Simulation summary

MgMn2O4 (magnesium manganite) (Imma, No. 74) by r2SCAN+U → volume of the unit cell (28 atoms) 297.6 Å³
TiNbAl (Imm2) by DFT-r2SCAN → volume of the unit cell 101.5 Å³, number of atoms in the cell 6
Ti2MoAl5 (Pmmm, No. 47) by HSE12s → volume of the unit cell 123.5 Å³, number of atoms in the cell 8
La2Co2PbGe3Si2 (Cm, No. 8) by MACE-MPA-0 (machine-learned potential) → volume of the unit cell (40 atoms) 780.8 Å³
Mg8SeSTe6 (Pm, No. 6) by TPSSh → volume of the unit cell 502.5 Å³, number of formula units Z 1
Pd2NiSi (Pnma) by DFT-r2SCAN → volume of the unit cell (Z = 4) 213.3 Å³, volume per atom 13.33 Å³
body-centered cubic nickel by DFT-PBE → volume of the unit cell 21.96 Å³, number of atoms in the cell 2, volume per atom 10.98 Å³
HfV3CN2 (Imm2, No. 44) by MACE-MPA-0 (machine-learned potential) → volume of the unit cell 151.2 Å³, number of atoms in the cell 14
Ti2Al (P-62m) by PET-MAD-S 1.6 (machine-learned potential) → volume of the unit cell (Z = 2) 101.6 Å³, volume per atom 16.93 Å³
MgInNpBr6 (P-31c, No. 163) by r2SCAN+U → volume of the unit cell 647.3 Å³, number of formula units Z 2, volume per atom 35.96 Å³
GdScPb (I4/mmm, No. 139) by DFT-PBEsol → volume of the unit cell 321.7 Å³, number of formula units Z 4, volume per atom 26.81 Å³
WAs (P6_3mc, No. 186) by DFT-PBEsol → volume of the unit cell (4 atoms) 67.57 Å³
Sc2GeHfO7 (Cm, No. 8) by revTPSS → volume of the unit cell 302.8 Å³, number of formula units Z 2, volume per atom 13.76 Å³
Ba8Cu4(BO4)(AsO4)6(ClO4) (Pm, No. 6) by r2SCAN+U → volume of the unit cell (Z = 1) 882.4 Å³, volume per atom 16.97 Å³
Cr3Co4Zn (R-3m) by DFT-PBEsol → volume of the unit cell (hexagonal axes, Z = 3) 265.4 Å³
La2AgGe3Si3 (Amm2, No. 38) by revPBE → volume of the unit cell 405.5 Å³, number of formula units Z 2
Li2AuGe (F-43m, No. 216) by DFT-r2SCAN → volume of the unit cell 235.5 Å³, number of atoms in the cell 16
La6Mn4P4O7 (P-4m2, No. 115) by DFT-HSE06 → volume of the unit cell 389.8 Å³, number of formula units Z 1, volume per atom 18.56 Å³
SnPbS2 (P4/mmm) by PET-OMAD-S (machine-learned potential) → volume of the unit cell 98.75 Å³, number of atoms in the cell 4
Pt2SiGe3 (Pn-3m, No. 224) by DFT-HSE06 → volume of the unit cell 210.4 Å³, number of formula units Z 2
Mo4WAl (C2/m) by PET-OMat-S (machine-learned potential) → volume of the unit cell 188.3 Å³, number of formula units Z 2
BaLaZn3In (P3m1, No. 156) by vdW-DF2 → volume of the unit cell (6 atoms) 181.7 Å³
BiB4N4 (P2_1/c, No. 14) by vdW-DF3-opt2 → volume of the unit cell (Z = 4) 434.2 Å³
ordered AuTe0.5S0.5 (Cmc2_1, No. 36) by DFT (LDA) → volume of the unit cell (16 atoms) 361.2 Å³